Computed values

4H-silicon carbide, Be substitutional on Si adjacent to a vanadium substitutional on Si; hybrid DFT (HSE06); pair binding energy for E_F at the VBM (positive = bound) 0.38 eV; pair binding energy for E_F at midgap (positive = bound) 0.80 eV; pair binding energy for E_F at the CBM (positive = bound) -0.80 eV; pair binding energy for neutral defects (positive = bound) 1.46 eV